Simulation summary

Ba2CuZn4Ga3 (P-4m2) | r2SCAN meta-GGA | maximum ρλ over the transport axes 33.5 ×10⁻¹⁶ Ω m²
Ni2RhGa (#123) | r2SCAN meta-GGA | maximum ρλ over the transport axes 9.44 ×10⁻¹⁶ Ω m² | transport spin polarization 19 %